DFT results

trigonal Ir₂Co₃Ag [P3m1, No. 156] by r2SCAN (remark: another spin order may be lower) → total spin moment 6.92 μB/formula unit
orthorhombic Ba₂PdZn [Amm2, No. 38] by PBE → total spin moment 0.00 μB/formula unit
trigonal Au₃IrI₆ [P312, No. 149] by r2SCAN+D4 → total spin moment 0.00 μB/formula unit
double perovskite Ba₂MnMoO₆ by r2SCAN+U+rVV10 → total spin moment 0.00 μB/formula unit